Computed values

Q: What does r2SCAN+rVV10 with HSE06 band edges give for InN (0001)A on a MgCl₂ (0001) substrate?
A: The valence band offset of InN with respect to MgCl₂ is 4.31 eV and the conduction band offset of InN with respect to MgCl₂ is -2.00 eV.

Q: What does HSE06 hybrid DFT give for CdSnAs₂ (110) on a CuAlTe₂ (110) substrate (remark: not checked against measurements)?
A: The valence band offset of CdSnAs₂ with respect to CuAlTe₂ is 0.07 eV and the conduction band offset of CdSnAs₂ with respect to CuAlTe₂ is -1.86 eV.

Task: estimate the r2SCAN+rVV10 with HSE06 band edges result for Pm-3m KTaO3(110) on F-43m HoNiSb(110) (remark: 4f levels left out).
Answer: valence band offset of KTaO₃ with respect to HoNiSb -3.69 eV and conduction band offset of KTaO₃ with respect to HoNiSb -0.670 eV

Task: estimate the r2SCAN+rVV10 with HSE06 band edges result for F-43m TaRuSb(110) on F-43m SiGe(110).
Answer: valence band offset of TaRuSb with respect to SiGe -0.66 eV and conduction band offset of TaRuSb with respect to SiGe -0.42 eV